{"compound": "In2HfBr5Cl", "space_group": "I4mm", "method": "r²SCAN+rVV10", "electron effective mass m* [m_e]": 1.40}
{"compound": "Mn2O3F", "space_group": "Amm2", "method": "r²SCAN+U", "specific heat c_v at 298 K [J/(g K)]": 0.626}
{"compound": "CaCdOSe", "space_group": "P63mc", "method": "r²SCAN", "unit-cell parameter a [Å]": 3.935, "cell length c [Å]": 12.53, "mass density [g cm⁻³]": 4.893, "average nearest-neighbor distance ⟨d_NN⟩ [Å]": 2.311}
{"compound": "K2V3Br8", "space_group": "C2/m", "method": "r²SCAN+U+rVV10", "electron effective mass along the b axis [m_e]": 1.6, "electron effective mass at 9° from the normal to the ab plane [m_e]": 10, "electron mass 9° off the a-axis [m_e]": 20}
{"compound": "D019 Fe3Sn", "space_group": "P63/mmc", "system": "dilute Si solute", "method": "r²SCAN", "remark": "it replaces Sn; with a chemical potential of 0.0 eV for the replaced atom", "enthalpy of dissolution of the solute from its elemental form [eV]": -0.40}
{"compound": "In2Sn2O7", "space_group": "Fd-3m", "system": "holes", "method": "HSE06+SOC", "maximum S²σ/τ at 300 K [×10¹⁰ W/(m K² s)]": 19, "maximum S²σ/τ at 600 K [×10¹⁰ W/(m K² s)]": 46, "maximum S²σ/τ at 900 K [×10¹⁰ W/(m K² s)]": 63}
{"compound": "Mn2OsN", "space_group": "P-6m2", "method": "r²SCAN", "largest atomic magnetic moment [μB]": 2.60, "magnetisation μ_0M [T]": 0.00, "Fermi-level spin polarization magnitude [%]": 0.00, "energy of the lowest non-ferromagnetic order relative to the ferromagnetic state [meV per magnetic atom]": -238}
{"compound": "BaMnGe2S6", "space_group": "C2/c", "method": "r²SCAN", "incompressibility [GPa]": 46}
{"compound": "RhTeCl", "space_group": "C2/m", "method": "r²SCAN+SOC", "remark": "The undoped crystal's own electrons and holes change the coefficient by 10 μV/K or more up to 10¹⁸ per cm³ at 600 K and up to 10¹⁹ at 900 K, and the second set's often at heavier doping and lower temperature too. Those values, of which some even have their sign reversed, hang on the gap, and on giving electrons and holes the same relaxation time. r2SCAN usually makes a gap too narrow. HSE06 gives these bands a gap of 1.63 eV", "Seebeck coefficient at zero doping and 600 K with 1/τ(E) ∝ DOS(E) [μV K⁻¹]": -466, "Seebeck coefficient at zero doping and 900 K with 1/τ(E) ∝ DOS(E) [μV K⁻¹]": -297}
{"compound": "Y3AgO6", "space_group": "P-1", "system": "(001) surface, outermost layer half a layer of Ag, subsurface O, from the bulk band edges", "method": "HSE06", "surface electron affinity (EA) [eV]": 4.44}
{"compound": "Hg3Be5S7Se", "space_group": "P3m1", "method": "r²SCAN", "harmonic average of the effective mass of holes over crystal directions [m_e]": 0.635}
{"compound": "Mg4GaSn4", "space_group": "I4/mmm", "method": "r²SCAN", "interband imaginary permittivity ε″ at 3 eV": 8.6, "interband imaginary permittivity ε″ at 5 eV": 1.8}
{"compound": "CdHgSTe", "space_group": "Cm", "system": "+3.6% shear, axes [010] and [001]", "method": "PET-OMAD-S (machine-learned potential)", "lowest optical phonon frequency at Γ (imaginary shown as negative) [cm^-1]": 18.98}
{"compound": "HgMg3Te2Se2", "space_group": "Amm2", "method": "LDA", "remark": "doubtful", "ε_∞ (isotropic average)": 7.047, "directionally averaged long-wavelength refractive index": 2.655}
{"compound": "RbLiCu2(SO4)2(OH)·H2O", "space_group": "Cm", "method": "r²SCAN+U", "rubidium 4p occupation number per atom": 6.0, "VBM-referenced center of mass of the occupied Rb 4p partial DOS [eV]": -10.31, "copper 3d occupation number per atom": 9.5, "VBM-referenced center of mass of the occupied Cu 3d partial DOS [eV]": -2.86, "hydrogen 1s occupation number per atom": 0.3, "VBM-referenced center of mass of the occupied H 1s partial DOS [eV]": -9.48}
{"compound": "Cu2O(SeO4)", "space_group": "C2/c", "method": "r²SCAN+U", "largest sphere-integrated spin magnetisation [μB]": 0.69, "mean spin splitting ⟨ΔE_s⟩ of the filled bands (topmost 1 eV) [eV]": 0.074, "mean spin splitting ⟨ΔE_s⟩ of the empty bands (lowest 1 eV) [eV]": 0.088, "energy of the most stable non-altermagnetic spin configuration with respect to the most stable altermagnetic one [meV per magnetic atom]": 1.5}